Computed values

Calculations on NbMo5Si2 (space group P-4m2) with r²SCAN yield a volume of the unit cell of 118.9 Å³, a number of atoms in the cell of 8 and a volume per atom of 14.86 Å³.

Calculations on C₁₄H₁₈O₆ (space group P-1, no. 2) with r2SCAN+rVV10 yield a cell volume of 312.0 Å³ and a number of formula units Z of 1.

Calculations on hafnium zirconium nickel silicide (HfZrNi₂Si₄) (space group P4mm, no. 99) with GGA-PBEsol yield a volume of the conventional unit cell (8 atoms) of 117.4 Å³ and a volume per atom of 14.67 Å³.

Calculations on LiRhSi2O6 (space group R3) with HSE yield a unit cell volume (hexagonal axes, Z = 3) of 250.9 Å³ and a volume per atom of 8.364 Å³.